Computed values

We ran HSEsol on Hf3Co6AlIn2 in Immm (remark: doubtful) and found that its cell volume V (Z = 2) is 363.3 Å³. We ran HSE12 on Pt2Cd in P-3m1 and found that its cell volume is 48.74 Å³, its number of formula units Z is 1 and its volume per atom is 16.25 Å³. We ran PBE+D3(BJ) on GaAlO3 in R3m and found that its unit cell volume (hexagonal axes, Z = 3) is 155.9 Å³. When LuZrPt4 in F-43m is calculated with PET-OMat-S (machine-learned potential), the unit-cell volume (24 atoms) is 432.8 Å³. When La2ZrPd9 in P4/mmm is calculated with r²SCAN, the volume of the conventional unit cell is 211.8 Å³, the number of atoms in the cell is 12 and the volume per atom is 17.65 Å³. When Ag2MgGeS2Se2 in Fmm2 is calculated with r²SCAN, the cell volume V is 770.1 Å³ and the number of formula units Z is 4. We ran PBE on ordered Mg0.5Hg0.5Te5 in C2/m and found that its conventional cell volume (24 atoms) is 837.5 Å³. When PtSe2 in R-3m is calculated with HSE06+D3(BJ), the conventional cell volume (hexagonal axes, 9 atoms) is 190.2 Å³. We ran MACE-MPA-0 (machine-learned potential) on CuZr in Cm and found that its unit-cell volume is 284.6 Å³, its number of atoms in the cell is 16 and its volume per atom is 17.79 Å³. We ran r²SCAN on rock-salt CaSe in Fm-3m and found that its cell volume V is 209.0 Å³ and its number of formula units Z is 4. We ran HSE06+D3(BJ) on Sn3S2Se4 in P3m1 and found that its conventional cell volume (9 atoms) is 212.8 Å³. We ran PBE on Ga2InAs3 in P3m1 and found that its volume of the conventional unit cell is 154.4 Å³ and its number of atoms in the cell is 6. When Rb16B8O21 in P1 is calculated with HSE06, the cell volume V is 798.8 Å³ and the number of atoms in the cell is 45. When AuSn in P6/mmm is calculated with vdW-DF2, the unit cell volume is 174.5 Å³ and the number of atoms in the cell is 6. When FePd2Cu in Fmmm is calculated with MACE-MPA-0 (machine-learned potential), the conventional cell volume is 222.4 Å³ and the number of formula units Z is 4. We ran PBE+D3 on alpha-SeO2 and found that its cell volume is 363.6 Å³ and its number of atoms in the cell is 24.